We ran PET-OMAD-S (machine-learned potential) on CsNaTe (P4/nmm) and found that its unit cell volume is 234.2 Å³ and its number of atoms in the cell is 6.
We ran r²SCAN+rVV10 on C5H10N2S5 (P-1) and found that its volume of the conventional unit cell (44 atoms) is 517.0 Å³.
When HfZr2C3 (#139) is calculated with SevenNet-l3i5 (machine-learned potential), the cell volume is 155.7 Å³ and the number of formula units Z is 2.
We ran SevenNet-0 (machine-learned potential) on LaBiGa2O6 (#164) and found that its unit-cell volume is 141.6 Å³, its number of atoms in the cell is 10 and its volume per atom is 14.16 Å³.
When InGa5BAs7 (#160) is calculated with PET-OMAD-S+D3(BJ) (machine-learned potential), the cell volume (hexagonal axes, 42 atoms) is 900.9 Å³.
We ran DFT-r2SCAN on Mg7In4 (#187) and found that its unit cell volume (11 atoms) is 257.4 Å³ and its volume per atom is 23.40 Å³.
We ran DFT-r2SCAN on Sc3Pd2Ag3 (#189) and found that its unit cell volume is 150.1 Å³ and its number of atoms in the cell is 8.
We ran DFT-r2SCAN on AuInPd (#166) and found that its cell volume V (hexagonal axes) is 344.8 Å³, its number of formula units Z is 6 and its volume per atom is 19.16 Å³.
We ran DFT-PBEsol on IrNiSi2 (#25) and found that its volume of the unit cell (4 atoms) is 49.63 Å³.
When ordered Ti0.5Zr0.5Al2 (#216) is calculated with DFT-r2SCAN, the volume of the conventional unit cell (24 atoms) is 401.3 Å³.
We ran DFT-r2SCAN on AcIr2 (#227) and found that its volume of the conventional unit cell is 481.4 Å³ and its number of formula units Z is 8.
When In2GaSb3 (#156) is calculated with MACE-MPA-0 (machine-learned potential), the unit cell volume is 407.9 Å³ and the number of atoms in the cell is 12.
When Bi4S3O3 (#9) is calculated with MACE-MPA-0 (machine-learned potential), the unit cell volume (Z = 4) is 1010 Å³.
When ordered Ga0.5Sc0.5BN2 (#8) is calculated with DFT-PBEsol, the unit cell volume is 144.1 Å³ and the number of atoms in the cell is 16.
We ran r²SCAN+rVV10 on Ba2SnI6 (#157) and found that its volume of the unit cell is 354.1 Å³ and its number of atoms in the cell is 9.
When CuNiPtO4 (#91) is calculated with r²SCAN+U, the unit cell volume (28 atoms) is 300.4 Å³ and the volume per atom is 10.73 Å³.
When K2Li2SeS (Imma) is calculated with DFT-PBEsol, the volume of the unit cell is 538.7 Å³ and the number of formula units Z is 4.
When MgSc3C (#221) is calculated with vdW-DF-cx, the unit cell volume (Z = 1) is 96.28 Å³.
We ran DFT-PBEsol on RaCaScSbO6 (#216) and found that its conventional cell volume is 540.3 Å³ and its number of atoms in the cell is 40.
When Zr6Fe16Si7 (I4/mmm) is calculated with DFT-r2SCAN, the cell volume V is 790.0 Å³ and the number of formula units Z is 2.
When Si2Sb2Te3S3 (#1) is calculated with rev-vdW-DF2, the conventional cell volume is 281.3 Å³, the number of formula units Z is 1 and the volume per atom is 28.13 Å³.
When perovskite KZnF3 (Pm-3m) is calculated with DFT (LDA), the unit cell volume is 63.12 Å³ and the number of atoms in the cell is 5.
We ran r²SCAN+rVV10 on SiAsPo3 (#148) and found that its volume of the conventional unit cell (hexagonal axes) is 950.7 Å³ and its number of atoms in the cell is 30.
When K2CuF4 (I4/mmm) is calculated with r²SCAN+U, the conventional cell volume (Z = 2) is 215.3 Å³ and the volume per atom is 15.38 Å³.
When Rb3SeF (#221) is calculated with DFT-r2SCAN, the conventional cell volume is 155.4 Å³ and the number of atoms in the cell is 5.
When ScNbO4 (#14) is calculated with DFT-PBEsol, the unit-cell volume is 141.3 Å³ and the number of atoms in the cell is 12.
We ran r²SCAN+rVV10 on Fr2PdBi2 (Cmcm) and found that its volume of the conventional unit cell is 832.4 Å³ and its number of formula units Z is 4.
We ran r²SCAN+rVV10 on C6H5NO7PbS (#2) and found that its cell volume (Z = 2) is 453.6 Å³.
When DyMoO4Cl (#12) is calculated with DFT-r2SCAN, the unit cell volume (Z = 4) is 481.0 Å³ and the volume per atom is 17.18 Å³.
When ordered Ta0.5Nb0.5AsO5 (#6) is calculated with DFT-PBEsol, the unit cell volume is 175.0 Å³ and the number of atoms in the cell is 14.
When Ti6Nb2VZn3 (#65) is calculated with DFT-r2SCAN, the unit cell volume is 385.3 Å³ and the number of formula units Z is 2.
We ran SevenNet-l3i5 (machine-learned potential) on Hf3SnO8 (#215) and found that its unit cell volume (12 atoms) is 135.5 Å³ and its volume per atom is 11.30 Å³.